DFT results

| formula | symmetry | system | functional | average lattice thermal conductivity at 300 K from the Boltzmann transport equation with a machine-learned potential [W/mK] | largest eigenvalue of the κl tensor at 300 K (MLIP + BTE) [W/mK] | smallest eigenvalue of κ_lat (ML potential, phonon BTE, T = 300 K) [W/mK] | max-to-min anisotropy ratio of the phonon thermal conductivity at 300 K from BTE calculations with a machine-learned force field | average isotopically pure lattice thermal conductivity at 300 K (BTE, machine-learning potential) [W/mK] | MLIP-BTE average phonon linewidth normalized by frequency at 300 K [%] |
|---|---|---|---|---|---|---|---|---|---|
| Al4TiO8 | C2/m | temperature: 300 | Boltzmann equation in PET-MAD, on a structure that the potential relaxed and DFT didn't | 14.48 | 25.42 | 7.63 | 3.33 | 14.54 | 2.02 |
| La3AsO3 | C2/m | temperature: 300 | Boltzmann equation in PET-MAD, on a structure that the potential relaxed and DFT didn't | 3.90 | 6.13 | 2.37 | 2.58 | 3.90 | 2.21 |